Simulation summary

CuF$_6$Pd$_2$ in C2/c, No. 15 by r²SCAN+U+rVV10 => magnetic moment per formula unit 0.00 μB
CdHgP$_4$ in Pc, No. 7 by r²SCAN+rVV10 => net moment 0.00 μB/formula unit
La2W2O9 in P-1 by HSE => total spin moment 0.00 μB per formula unit
Co$_4$Ta$_2$W$_3$ in P-3m1, No. 164 by HISS (remark: another spin order may be lower) => net moment 8.37 μB/formula unit
IrO$_6$Os$_2$ in P2$_1$/c, No. 14 by r²SCAN => total magnetic moment 0.00 μB/formula unit
Nb$_5$Te$_2$Tl$_2$ in I4/mmm, No. 139 by GGA-PBEsol => total spin moment per formula unit 0.00 μB
ScHf4TaGe4 in P4/m by r²SCAN => net magnetic moment 0.73 μB/formula unit
F$_{12}$LiMg$_4$Pd in P2$_1$2$_1$2, No. 18 by GGA-PBEsol (remark: the magnetic order is undecided) => magnetic moment 1.00 μB per formula unit
double perovskite Ba$_2$MoNiO$_6$ in Fm-3m, No. 225 by LMBJ (remark: not the ground state) => total magnetic moment 2.0 μB per formula unit
CrO$_5$SiSr in C2/c, No. 15 by r²SCAN (remark: another spin order may be lower) => net magnetic moment 2.0 μB per formula unit
Ga$_5$Mn$_4$Ru in P4/mmm, No. 123 by r²SCAN => total magnetic moment 0.00 μB per formula unit
F$_6$GaPd in P-1, No. 2 by r²SCAN => total magnetic moment 0.00 μB/formula unit
Li4PdPt4O12 in C2/c by r²SCAN => total magnetic moment 0.00 μB per formula unit
F$_{48}$HfMg$_8$Si$_7$ in R-3, No. 148 by r²SCAN => magnetic moment per formula unit 0.00 μB
Hf3Ir2Pt13Sn2 in P2/m by GGA-PBE => total spin moment per formula unit 0.00 μB
Ca$_3$Ge$_4$Rh$_4$ in Immm, No. 71 by r²SCAN => net moment 0.00 μB/formula unit
InNa$_5$O$_4$ in Cc, No. 9 by r²SCAN => total magnetic moment 0.00 μB per formula unit
AlGaRb$_2$Sn$_4$ in P2$_1$, No. 4 by r²SCAN => magnetic moment 0.00 μB per formula unit
AuCoFe in Pmm2, No. 25 by GGA-PBE (remark: another spin order may be lower) => net magnetic moment 4.51 μB per formula unit
L12 FePd$_3$ by GGA-PBEsol => magnetic moment per formula unit 4.30 μB
AlCTh$_3$ in Pm-3m, No. 221 by r²SCAN => net moment 0.00 μB/formula unit
BiLi$_8$Na$_4$Sn$_3$ in Pm-3m, No. 221 by r²SCAN => total spin moment 0.00 μB per formula unit
CrCu$_3$F$_8$ in C2, No. 5 by r²SCAN+U => total magnetic moment 0.00 μB/formula unit
AsSiZr in P4/nmm, No. 129 by r²SCAN => magnetic moment per formula unit 0.00 μB
BiRhTb in F-43m, No. 216 by r²SCAN (remark: 4f moments left out) => total spin moment 0.00 μB/formula unit
HfV2TiO8 in Cmm2 by GGA-PBEsol (remark: another spin order may be lower) => total spin moment per formula unit 2.00 μB
ScCo2 in Fd-3m by PBEsol+SOC => magnetic moment 1.16 μB per formula unit
Os$_3$TcZr$_4$ in P4/mmm, No. 123 by r²SCAN => net moment per formula unit 0.00 μB
LuPd$_2$Si in Pnma, No. 62 by r²SCAN => net magnetic moment 0.00 μB/formula unit
IrTl2AsO8 in Cmmm by SCAN+rVV10 (remark: another spin order may be lower) => magnetic moment 1.47 μB per formula unit
CaSi$_4$U in Pmma, No. 51 by r²SCAN (remark: not the ground state) => total magnetic moment 2.21 μB per formula unit
In$_4$Sn in R-3m, No. 166 by r²SCAN => total spin moment 0.00 μB/formula unit